Computed values

crystal & symmetry & functional & result \\
\hline
Na3LiZnRuO6 & C2 & r²SCAN & magnetic moment 0.00 μB per formula unit \\
K4Os2TaNbO12 & I4_1/amd & r2SCAN+rVV10 & net magnetic moment 0.00 μB/formula unit \\
Pt2NiGe & P4/mmm & r²SCAN & magnetic moment per formula unit 0.00 μB \\
Ba11Te9F4 & R-3m & r2SCAN+rVV10 & magnetic moment 0.00 μB/formula unit \\